DFT results

FePt4Co3 in P-4m2 by EAM (force field) → unit-cell volume (Z = 1) 102.9 Å³